DFT results

compound & symmetry & system & functional & result \\
\hline
BaSrLaBiO6 & Pc & - & r2SCAN & rms displacement at 298 K (Ba, a) 0.094 Å; rms displacement at 298 K (Ba, b) 0.092 Å; rms displacement at 298 K (Ba, c) 0.096 Å; rms displacement at 298 K (Sr, a) 0.082 Å; rms displacement at 298 K (Sr, b) 0.077 Å; rms displacement at 298 K (Sr, c) 0.086 Å \\
Ba2Y2S5 & P21/m & - & PET-MAD, harmonic, on a structure that the potential relaxed and DFT didn't & lowest optical phonon at Γ (negative if imaginary) by a learned potential 42 cm⁻¹; highest phonon at Γ without the LO shift by a learned potential 319 cm⁻¹; lowest phonon among the waves that double the cell (negative if imaginary) by a learned potential 20 cm⁻¹; most imaginary phonon (negative, or 0 if there is none) by a learned potential 0 cm⁻¹; top of the phonon spectrum by a learned potential 331 cm⁻¹; mean phonon frequency by a learned potential 166 cm⁻¹ \\
LaCuMnSe$_{3}$ & P2$_{1}$/m & (001) surface, Se-terminated, with MnSe beneath, from the bulk band edges & HSE06 & surface electron affinity 4.16 eV \\
Rb$_{2}$CdGaSb$_{2}$ & Ibam & - & HSE06 & computed band gap with spin-orbit coupling 0.00 eV \\
Bi2MgO6 & P321 & temperature: 300, grain: 50 & Boltzmann equation in PET-MAD, on a structure that the potential relaxed and DFT didn't & mean lattice thermal conductivity in grains of 50 nm at 300 K by the Boltzmann equation in a learned potential 2.09 W/(m K) \\
CrNi$_{2}$ & Cmcm & - & r2SCAN & resistivity times mean free path along worst axis 14.3 ×10⁻¹⁶ Ω m² \\
PdPtAuIn & F-43m & - & r2SCAN & formation energy -0.38 eV/atom \\
TaNiB & Cmcm & (111) surface, ISPIN = 1 & r2SCAN & work function 4.63 eV \\